1. BaIr2BAs in I4mm, +5.4% shear strain between [110] and [001]: LDA near-Fermi-level density of states (DOS, window half-width ≈ 0.2 eV) 0.278 states/eV per atom, strain energy 8.531 meV/atom, shear stress 2.726 GPa
2. Cu4Ag4Ge in I4/mmm: r2SCAN-L near-Fermi-level density of states (DOS, window half-width ≈ 0.4 eV) 0.284 states/eV per atom